Computed values

formula	symmetry	system	method	remark	result
triclinic CaGe2O5	-	iron on the germanium site (Fe_Ge), Wyck. 1b, frac. coords. 0 0 0.5	r2SCAN with HSE06 band edges	-	E_ZPL (hole capture, initial charge -1) 2.32 eV; reorganization energy for hole capture by the q = -1 defect 0.90 eV; mean energy of the phonons coupled to hole capture by a centre of charge -1 78 meV; Huang–Rhys factor S (lower bound, hole capture, q = -1) 11.6; classical energy barrier for hole capture by multiphonon emission at charge -1 0.56 eV; photoluminescence peak energy for radiative recombination of a valence-band hole with the defect in charge state -1 1.42 eV
half-Heusler HfCoSb	-	antimony vacancy (V_Sb)	r2SCAN with HSE06 band edges	-	ZPL (e⁻ capture at q = +1) 0.76 eV; Franck-Condon shift dFC for capture of an electron by a center of charge +1 0.09 eV; emission peak energy for radiative electron capture in charge state +1 0.67 eV; photoluminescence linewidth at 300 K for recombination of a conduction-band electron with the defect in charge state +1 0.16 eV
CuAlBr4 (copper(I) tetrabromoaluminate)	P-42c	antisite aluminum on the copper sublattice (Al_Cu)	r2SCAN+rVV10 with HSE06 band edges	further charges may be stable	ZPL (e⁻ capture at q = +2) 2.36 eV; Franck-Condon shift dFC for capture of an electron by a center of charge +2 1.18 eV; average phonon energy for electron capture in charge state +2 15 meV; lower limit of the Huang-Rhys parameter for electron capture at q = +2 76.9; classical activation energy for non-radiative electron capture by a centre of charge +2 0.29 eV; emission peak energy for radiative electron capture in charge state +2 1.18 eV
BaMgO2	Cmcm	chromium on the magnesium site (Cr_Mg)	r2SCAN with HSE06 band edges	-	E_ZPL (hole capture, initial charge +1) 2.64 eV; reorganization energy for hole capture by the q = +1 defect 1.38 eV; mean energy of the phonons coupled to hole capture by a centre of charge +1 68 meV; Huang–Rhys factor S (lower bound, hole capture, q = +1) 20.4; classical energy barrier for hole capture by multiphonon emission at charge +1 0.28 eV; photoluminescence peak energy for radiative recombination of a valence-band hole with the defect in charge state +1 1.25 eV
Ag2Al2SeS3	C2	sulfur vacancy (V_S), 4c lattice site at (0.25, 0.27, 0.7) in reduced coordinates	r2SCAN with HSE06 band edges	-	E_ZPL (hole capture, initial charge -1) 2.50 eV; reorganization energy for hole capture by the q = -1 defect 0.35 eV; mean energy of the phonons coupled to hole capture by a centre of charge -1 28 meV; Huang–Rhys factor S (lower bound, hole capture, q = -1) 12.7; classical energy barrier for hole capture by multiphonon emission at charge -1 3.26 eV; photoluminescence peak energy for radiative recombination of a valence-band hole with the defect in charge state -1 2.15 eV
double perovskite lanthanum magnesium titanate	-	magnesium vacancy (V_Mg)	r2SCAN with HSE06 band edges	-	ZPL (e⁻ capture at q = +2) 3.66 eV
β-SrCN2	R-3m	Ni on Sr's site	r2SCAN with HSE06 band edges	-	E_ZPL (hole capture, initial charge -1) 2.82 eV; reorganization energy for hole capture by the q = -1 defect 1.44 eV; mean energy of the phonons coupled to hole capture by a centre of charge -1 53 meV; classical energy barrier for hole capture by multiphonon emission at charge -1 0.33 eV; photoluminescence peak energy for radiative recombination of a valence-band hole with the defect in charge state -1 1.39 eV; luminescence band width at 300 K for capture of a hole by the defect with charge -1 0.74 eV